AgBiCo2O4 in P4/nmm | PBE+U | total spin moment per formula unit 0.00 μB
CrF6Li in R-3 | r2SCAN+U (remark: the magnetic order is undecided) | net magnetic moment 1.00 μB per formula unit
double perovskite barium nickel tungstate | revTPSS (remark: in its own antiferromagnetic order) | net magnetic moment 0.00 μB per formula unit
I-Cu2WS4 in I-42m | r2SCAN+D4 | net moment 0.00 μB/formula unit
CeGa8K in P4/mmm | r2SCAN | total spin moment per formula unit 1.03 μB
In2IrLi in Fm-3m | r2SCAN | net moment 0.00 μB/formula unit
AgBi2 in R3m | r2SCAN | total magnetic moment 0.00 μB/formula unit
Ag3BiTe4 in C2/m | r2SCAN+rVV10 | net magnetic moment 0.00 μB per formula unit
trirutile-type lithium hexafluoromolybdate(IV) | r2SCAN | magnetic moment 2.00 μB/formula unit
O8RuS2Tl in C2/m | HSE06 | magnetic moment 0.00 μB per formula unit
Ge2Hg2Mn in Fmmm | PBEsol (remark: not the ground state) | total magnetic moment 0.76 μB per formula unit
Y5W2O12 in C2/m | r2SCAN+U+rVV10 (remark: the magnetic order is undecided) | total magnetic moment 1.00 μB per formula unit
Al3Mo7N12 in P312 | r2SCAN | magnetic moment 0.00 μB per formula unit
Ir4Mo5Ni in P4/mmm | r2SCAN | magnetic moment 0.59 μB/formula unit
AlCo2Si in P4/mmm | r2SCAN+rVV10 | total magnetic moment 1.23 μB per formula unit
B6LiNa2Si2 in P-3m1 | r2SCAN+rVV10 | total spin moment 0.00 μB per formula unit
Be4CMgN2 in R-3m | r2SCAN | magnetic moment per formula unit 0.00 μB
Co7Si6Ti4 in Im-3m | r2SCAN | total magnetic moment 0.00 μB per formula unit
LaAl12O19 in P63mc | r2SCAN (remark: the magnetic order is undecided) | magnetic moment 0.66 μB/formula unit
MgVO2 in P2/m | r2SCAN | magnetic moment 0.00 μB per formula unit
S8Ta2VZr in P2/m | LDA (remark: another spin order may be lower) | net magnetic moment 1.52 μB/formula unit
Bi2Li4Mg2Se in P-3m1 | r2SCAN+rVV10 | net moment per formula unit 0.00 μB
InMn in P4/mmm | AM05 (remark: other calculations of this phase find no net moment) | total spin moment 2.78 μB per formula unit
Cd3HgMn2Te6 in P3m1 | PBEsol (remark: not the ground state) | total spin moment 10.00 μB per formula unit
V3MoO6 in R3 | r2SCAN+U | magnetic moment 0.00 μB per formula unit
Co5Ni3 in I-4m2 | rev-vdW-DF2 | total magnetic moment 9.97 μB/formula unit
Ca3NP in R-3c | r2SCAN | total magnetic moment 0.00 μB per formula unit
Li2LuPd2 in I4/mmm | r2SCAN | magnetic moment 0.00 μB/formula unit
S32V17 in P-1 | r2SCAN | net moment 21.00 μB/formula unit
Au2MnGeS4 in I-4 | HISS | total magnetic moment 0.00 μB/formula unit
Cd(C5H3O2N2)(N3) in P21/c | r2SCAN | magnetic moment 0.00 μB per formula unit
Cu3O11Ta3Ti in P6322 | r2SCAN+U | magnetic moment 0.00 μB per formula unit